Computed values

Compound, Space group, Theory, Volume of the unit cell [Å³], Number of formula units Z
Pt-Al compound Pt3Al, "P-6m2, No. 187", WC, 59.68, 1